DFT-r2SCAN run on GeTeO5 (C2/c) finished: cell volume (Z = 4) = 366.8 Å³